{"formula": "GdLaNa2Te4", "sg": "R-3m, no. 166", "xc": "r²SCAN+rVV10", "magnetic moment [μB per formula unit]": 0.00}
{"formula": "Ni5ZnAl2", "sg": "Pmm2", "xc": "r²SCAN", "total spin moment per formula unit [μB]": 0.00}
{"formula": "CoP2 (cobalt diphosphide)", "sg": "P21/c, no. 14", "xc": "r²SCAN", "total spin moment [μB per formula unit]": 0.00}
{"formula": "Zr2CsTe6", "sg": "Immm, no. 71", "xc": "LDA", "total magnetic moment [μB/formula unit]": 0.00}
{"formula": "ilmenite-type CoMnO3", "xc": "GGA-PBE", "remark": "not the ground state", "magnetic moment per formula unit [μB]": 6.00}
{"formula": "AlNiIrCo", "sg": "Pmmm, no. 47", "xc": "MS-B86bl", "remark": "another spin order may be lower", "magnetic moment per formula unit [μB]": 1.95}
{"formula": "calcite-type titanium borate", "sg": "R-3c, no. 167", "xc": "GGA-PBEsol", "net moment [μB/formula unit]": 1.0}
{"formula": "FeMo2O12S2", "sg": "P-1, no. 2", "xc": "r²SCAN", "magnetic moment [μB per formula unit]": 2.00}
{"formula": "GaNi2Ta3", "sg": "P-1, no. 2", "xc": "r²SCAN", "net moment per formula unit [μB]": 0.00}
{"formula": "LuTlSe2", "sg": "P63/mmc, no. 194", "xc": "r²SCAN", "total spin moment per formula unit [μB]": 0.00}
{"formula": "CoNiNa2As2", "sg": "P-4m2, no. 115", "xc": "GGA-PBE", "remark": "another spin order may be lower", "total magnetic moment [μB per formula unit]": 1.71}
{"formula": "OsNbLi2O6", "sg": "R3, no. 146", "xc": "WC", "remark": "other calculations of this phase find no net moment", "magnetic moment per formula unit [μB]": 2.08}
{"formula": "MnLaGe3", "sg": "I4mm, no. 107", "xc": "r²SCAN", "total spin moment per formula unit [μB]": 0.00}
{"formula": "MnNiF6", "sg": "Fm-3m, no. 225", "xc": "GGA-PBE", "magnetic moment [μB/formula unit]": 5.00}
{"formula": "Zn2PtMn", "sg": "Fm-3m, no. 225", "xc": "r²SCAN", "total magnetic moment [μB/formula unit]": 3.90}
{"formula": "Al2TbGe2", "sg": "P-3m1, no. 164", "xc": "HISS", "remark": "other calculations of this phase find no net moment", "total spin moment per formula unit [μB]": 5.46}
{"formula": "ZrMn3K2F12", "sg": "R-3m, no. 166", "xc": "r²SCAN", "remark": "another spin order may be lower", "net magnetic moment [μB/formula unit]": 5.00}
{"formula": "IrB (iridium monoboride)", "sg": "P-6m2, no. 187", "xc": "r²SCAN+rVV10", "magnetic moment per formula unit [μB]": 0.00}
{"formula": "Tl3TaSe4 (thallium tantalum selenide)", "sg": "I-43m, no. 217", "xc": "r²SCAN", "magnetic moment [μB per formula unit]": 0.00}
{"formula": "Pu5Si3", "sg": "I4/mcm, no. 140", "xc": "GGA-PBEsol", "M_tot per f.u. [μ_B]": 27.52}
{"formula": "CsAgH2", "sg": "R-3m", "xc": "r²SCAN+rVV10", "magnetic moment [μB per formula unit]": 0.00}
{"formula": "LiGdO2", "sg": "R-3m", "xc": "GGA-PBE", "net moment [μB/formula unit]": 0.00}
{"formula": "Bi2Li4KI", "sg": "P4/mmm, no. 123", "xc": "r²SCAN+rVV10", "total magnetic moment per formula unit [μB]": 0.00}
{"formula": "Ta4MoWO12", "sg": "C2/m", "xc": "GGA-PBEsol", "remark": "another spin order may be lower", "net magnetic moment [μB per formula unit]": 2.25}
{"formula": "In3La", "sg": "Pm-3m, no. 221", "xc": "r²SCAN+rVV10", "net moment [μB/formula unit]": 0.00}
{"formula": "Co2ZrIn", "sg": "Fm-3m", "xc": "GGA-PBE", "magnetic moment per formula unit [μB]": 1.0}
{"formula": "BaCuO2 (barium cuprate)", "sg": "Cmcm, no. 63", "xc": "HSE", "magnetic moment [μB per formula unit]": 1.0}
{"formula": "NdBe2BN3H", "sg": "Ama2", "xc": "r²SCAN", "remark": "4f moments left out", "net moment [μB/formula unit]": 0.00}
{"formula": "γ-lithium metaborate", "xc": "rev-vdW-DF2", "magnetic moment [μB/formula unit]": 0.00}
{"formula": "Cu2CoSc8", "sg": "C2/m, no. 12", "xc": "r²SCAN", "total magnetic moment [μB per formula unit]": 0.79}
{"formula": "TiMnN", "sg": "P4/nmm, no. 129", "xc": "r²SCAN", "net moment [μB/formula unit]": 0.00}
{"formula": "NiBaO2", "sg": "P3121, no. 152", "xc": "GGA-PBEsol", "M_tot per f.u. [μ_B]": 2.00}